monoclinic W2Al4Si [P2/m, no. 10]
functional: DFT (r2SCAN)
unit-cell volume (14 atoms): 203.6 Å³
volume per atom: 14.54 Å³

tetragonal ZrWGe [P4/nmm, no. 129]
functional: mBEEF
unit-cell volume: 103.7 Å³
number of atoms in the cell: 6

rhombohedral potassium hexafluoroarsenate(V) [R-3m, no. 166]
functional: WC
unit-cell volume (hexagonal axes, Z = 3): 363.3 Å³
volume per atom: 15.14 Å³

spinel zinc thiochromite [Fd-3m, no. 227]
functional: OFR2
unit-cell volume: 973.8 Å³
number of atoms in the cell: 56
volume per atom: 17.39 Å³

PbFCl-type CaFCl
functional: optB88-vdW
unit-cell volume (6 atoms): 102.4 Å³

orthorhombic NiCo3Al4 [Cmmm, no. 65]
functional: EAM (force field)
unit-cell volume (16 atoms): 210.1 Å³

cubic La2Ni2O7 [Fd-3m, no. 227]
functional: r2SCAN+rVV10
unit-cell volume (88 atoms): 1056 Å³

alunite (KAl3(SO4)2(OH)6)
functional: rev-vdW-DF2
unit-cell volume (hexagonal axes, 78 atoms): 733.2 Å³

orthorhombic RuOI2 [Immm, no. 71]
functional: rVV10
unit-cell volume: 199.5 Å³
number of formula units Z: 2

LiCdSb [P63mc]
functional: DFT-PBEsol
unit-cell volume (6 atoms): 141.1 Å³

monoclinic silver(I) metaphosphate [C2/c, no. 15]
functional: DFT (r2SCAN)
unit-cell volume: 582.4 Å³
number of formula units Z: 8
volume per atom: 14.56 Å³

tetragonal zinc cadmium selenocyanate [I-4, no. 82]
functional: DFT (r2SCAN)
unit-cell volume (28 atoms): 618.0 Å³
volume per atom: 22.07 Å³

antimonselite (diantimony triselenide)
functional: r2SCAN+rVV10
unit-cell volume: 555.7 Å³
number of formula units Z: 4

PtGaAl [I4/mmm]
functional: DFT (r2SCAN)
unit-cell volume: 208.2 Å³
number of atoms in the cell: 12

cubic SnPb3Se4 [Pm-3m, no. 221]
functional: DFT (r2SCAN)
unit-cell volume: 231.7 Å³
number of atoms in the cell: 8
volume per atom: 28.97 Å³

orthorhombic Sc2InGaN4 [Ima2, no. 46]
functional: DFT (r2SCAN)
unit-cell volume: 447.9 Å³
number of formula units Z: 4

triclinic CaSn2O5 [P-1, no. 2]
functional: DFT (r2SCAN)
unit-cell volume (16 atoms): 209.8 Å³

rock salt lead monosulfide
functional: WC
unit-cell volume (Z = 4): 206.0 Å³

trigonal PbCu2SiS4 [P3221, no. 154]
functional: r2SCAN+rVV10
unit-cell volume: 473.3 Å³
number of atoms in the cell: 24

orthorhombic Mn3SiC [Cmcm, no. 63]
functional: DFT (r2SCAN)
unit-cell volume (Z = 4): 218.2 Å³

monoclinic W2GeSn3 [Cm, no. 8]
functional: DFT (r2SCAN)
unit-cell volume: 221.3 Å³
number of atoms in the cell: 12

hexagonal Ni3Pt [P63/mmc, no. 194]
functional: BEEF-vdW
unit-cell volume: 99.15 Å³
number of formula units Z: 2

tetragonal Ce(CO3)2 [I-42d, no. 122]
functional: DFT (r2SCAN)
unit-cell volume: 418.3 Å³
number of formula units Z: 4

orthorhombic La2MgSi3 [Fmmm, no. 69]
functional: DFT (r2SCAN)
unit-cell volume: 1117 Å³
number of formula units Z: 8

tetragonal YPdZnSi2 [I-4m2, no. 119]
functional: DFT (r2SCAN)
unit-cell volume: 168.1 Å³
number of formula units Z: 2
volume per atom: 16.81 Å³

orthorhombic Rh2AsO6 [Pnnm, no. 58]
functional: DFT (r2SCAN)
unit-cell volume: 187.7 Å³
number of atoms in the cell: 18

monoclinic NaCrWS4 [P2/m, no. 10]
functional: PET-OMat-S (machine-learned potential)
unit-cell volume: 141.7 Å³
number of formula units Z: 1

monoclinic YAlSe3 [Pm, no. 6]
functional: rev-vdW-DF2
unit-cell volume: 277.2 Å³
number of formula units Z: 2
volume per atom: 27.72 Å³

YHf [P4/nmm]
functional: r2SCAN+D4
unit-cell volume: 108.0 Å³
number of atoms in the cell: 4

orthorhombic TiCo [Immm, no. 71]
functional: EAM (force field)
remark: doubtful: it relaxed to a cell whose proportions differ from the given one's by over 8%
unit-cell volume (Z = 6): 175.8 Å³
volume per atom: 14.65 Å³

orthorhombic Sr3C [Cmme, no. 67]
functional: HISS
unit-cell volume: 605.1 Å³
number of formula units Z: 4

Cu3Ni3Sn2 [Fmmm]
functional: hybrid DFT (HSE06)
unit-cell volume (Z = 4): 427.2 Å³
volume per atom: 13.35 Å³